First-principles data

With r2SCAN + SOC, we obtain for Fr2Ga2As2O in C2/m a spin-orbit-induced spin splitting in the valence band of 0.00 meV, a valence-band linear Rashba/Dresselhaus spin-splitting coefficient of 0.00 eV Å, a CB spin splitting of 0.00 meV and a spin-splitting strength α in the conduction band of 0.00 eV Å.
With r2SCAN meta-GGA, we obtain for Ni3Pt2Au in P4/mmm a Ni 3d contribution to N(E_F) in states per eV per Ni atom of 1.46, a Pt 5d contribution to N(E_F) in states per eV per Pt atom of 0.60 and an Au 5d contribution to N(E_F) in states per eV per Au atom of 0.16.
Calculations on the Ag2PdF6 (001) surface in P4_2/mnm (Ag-terminated, with 2 F beneath) with r2SCAN meta-GGA yield a γ_surf of 0.37 J m⁻².
With r2SCAN meta-GGA, we obtain for MnFe2Sn3 in Cmmm an EFG V_zz (Mn) of 5.63 ×10²¹ V/m², a Mn-site field-gradient asymmetry parameter of 0.77, a Mn quadrupolar coupling constant C_Q (absolute value) of 44.9 MHz, a position of the highest-frequency peak in the manganese NQR spectrum of 12.3 MHz, an EFG V_zz (Fe) of -5.92 ×10²¹ V/m² and a Fe-site field-gradient asymmetry parameter of 0.42.
With r2SCAN+rVV10, we obtain for BiIn2SnSe4 in P2/m an average Bader charge of Bi of 1.00 e, an average Bader charge of In of 0.79 e, an average Bader charge of Sn of 0.91 e and an average Bader charge of Se of -0.87 e.
With r2SCAN+U, we obtain for post-spinel NaMn2O4 a largest atomic magnetic moment of 3.30 Bohr magnetons and a FM stabilisation energy against the most favourable competing order of 2 meV per magnetic atom.
With HSE06 hybrid DFT, we obtain for the Ta4W3Mo4 (100) surface in C2/m (14.3 Å film) a work function Φ of 3.83 eV.
Calculations on BaCu2As2 in I4/mmm with r2SCAN meta-GGA yield a reflection dip wavelength λ_dip of 450 nm and a minimum reflectance of the dip of 29 %.
Calculations on Pd(NO3)2 in P2_1/c with r2SCAN + SOC yield an intrinsic σ/τ at 900 K of 0.00017 ×10¹⁸ per Ω m s.
Calculations on Rb2KRuOF5 in I4mm with r2SCAN meta-GGA yield a Ru–O nearest-neighbor distance of 1.77 Å, a Ru–F nearest-neighbor distance of 2.00 Å, a K–F nearest-neighbor distance of 2.49 Å and a Rb–F nearest-neighbor distance of 3.14 Å.
Calculations on HoTiSi in P4/nmm with r2SCAN meta-GGA yield a square root of the per-axis mean-square displacement (MSD) of Ho at 0 K of 0.033 Å, a square root of the per-axis mean-square displacement (MSD) of Ti at 0 K of 0.043 Å and a square root of the per-axis mean-square displacement (MSD) of Si at 0 K of 0.050 Å.
With r2SCAN meta-GGA, we obtain for Ca2Fe2Si2N in C2/m a plasma frequency ω_p of 1.88 eV, an rms electron group velocity at E_F of 2.46 ×10⁵ m/s, a bulk resistivity × electron mean free path of 36.8 ×10⁻¹⁶ Ω m², a lowest Drude plasma frequency of 1.64 eV, a largest principal plasma frequency of 2.00 eV and a resistivity–mean free path product along the best axis of 32.8 ×10⁻¹⁶ Ω m².
Calculations on a lithium-on-strontium substitution (Li_Sr) in BaSr2O3 in P-3m1 with r2SCAN with HSE06 band edges (remark: further charges may be stable) yield a free-to-bound emission linewidth at 300 K (electron capture in charge state 0) of 0.55 eV.
With r2SCAN meta-GGA, we obtain for Ca6Sn2Ge in P-62m an average on-site IFC (Ca) of 55 N/m, an average on-site IFC (Sn) of 65 N/m and an average on-site IFC (Ge) of 63 N/m.
With GGA-PBEsol, we obtain for LaLuO3 in P2/m (1 + 1 superlattice) a mean electronic dielectric constant ε_∞ of 4.758 and a directionally averaged long-wavelength refractive index of 2.181.
Calculations on a selenium-on-arsenic substitution (Se_As) in Ga2Al2As2O9 in Pbam with HSE06 hybrid DFT yield a charge-state transition level (+1/-1) referenced to the VBM of 3.03 eV, a charge-state transition level (+1/-1) under the CBM of 1.97 eV, a charge-state transition level (-1/-3) referenced to the VBM of 3.71 eV and a charge-state transition level (-1/-3) under the CBM of 1.29 eV.
With HSE06 + SOC, we obtain for Ba2Ca2As2O in I4/mmm an intrinsic σ/τ at 600 K of 0.00026 ×10¹⁸ per Ω m s and an intrinsic σ/τ at 900 K of 0.011 ×10¹⁸ per Ω m s.
With r2SCAN meta-GGA, we obtain for TiMoAl2Si2 in F222 a shear modulus G of 89 GPa and a tensile modulus of 224 GPa.
With SCAN+rVV10, we obtain for CuIn4AlTe8 in P-42m a calculated bandgap of 0.53 eV.
Calculations on ordered Hf0.25Zr0.75As in P3m1 with r2SCAN meta-GGA yield a colour parameter L* of 74, a CIE a* of 4, a color parameter b* of 10 and a C* value in CIELAB color space of 10.
Calculations on Li2Cu5S5 in R3m with r2SCAN meta-GGA yield a lowest plasma energy ħω_p over all polarisations of 0.95 eV, an E_p,mid/E_p,max of the three principal plasma energies of 1, a solar absorption efficiency of a flat surface of 54 %, a T_vis (daylight, 10 nm thick film) of 88 %, a plasmonic FOM (−Re ε/Im ε) at 633 nm of 0.68 and a reflectivity R(λ = 633 nm) of 41 %.
Calculations on AgZn5 in P-62m with r2SCAN meta-GGA yield a d_NN(Zn–Zn) of 2.68 Å and an Ag–Zn nearest-neighbor distance of 2.73 Å.
Calculations on the CaPt6B2 (10-11) surface in P6/mmm (14.4 Å film) with r2SCAN meta-GGA yield a mean nearest-neighbor separation of 2.224 Å, a distance between the top and bottom atomic planes of the slab of 12.64 Å and a shortest interatomic contact of 2.083 Å.
Calculations on Mo2Ru in Cmme with r2SCAN meta-GGA yield a mean density of states in a window of roughly ±0.2 eV centred on E_F of 1.003 states/eV per atom, a direction-averaged ω_p of 6.469 eV and a direction-averaged resistivity scaling figure of merit (ρ_0λ) of 6.741 10⁻¹⁶ Ω m².
Calculations on Mn2Ni9Ge in P4/mmm with r2SCAN meta-GGA yield a reflectivity at 450 nm of 58 %, a reflectivity at 550 nm of 63 %, a reflectivity at 633 nm of 62 % and a reflectivity at 650 nm of 62 %.
With r2SCAN meta-GGA, we obtain for CrNi6Sb in P4/mmm an E_form of -0.03 eV per atom.
With r2SCAN with HSE06 band edges, we obtain for Ba vacancy in Ba3Sc4O9 in R-3m (site 6c at 0 0 0.42, in the growth that favours it most) a defect formation enthalpy with the Fermi energy at midgap of -0.25 eV.
Calculations on NbNi2 in P6/mmm (at 12 GPa) with GGA-PBEsol (remark: doubtful) yield a lowest ω_opt(Γ) (< 0 if imaginary) of -31.51 1/cm.
Calculations on interstitial Li in monoclinic HfO2 in P21/c (in the growth that favours it most) with r2SCAN with HSE06 band edges (remark: further charges may be stable) yield a defect formation enthalpy with the Fermi energy at midgap of -0.41 eV.
With r2SCAN meta-GGA, we obtain for ErZnAl in P6_3/mmc an average Bader charge of Er of 1.44 e, an average Bader charge of Zn of -1.52 e and an average Bader charge of Al of 0.08 e.
With r2SCAN meta-GGA, we obtain for Ti3TaGa2C2 in P3m1 an interband contribution to ε_2 at 3 eV of 15 and an interband contribution to ε_2 at 5 eV of 14.
Calculations on delafossite YbAgO2 with r2SCAN meta-GGA yield a stiffness matrix element C11 of 185 GPa, a stiffness matrix element C12 of 61.4 GPa, a stiffness matrix element C13 of 82.4 GPa, a stiffness matrix element C33 of 283 GPa, a stiffness matrix element C44 of 8.4 GPa and a stiffness matrix element C14 of -0.2 GPa.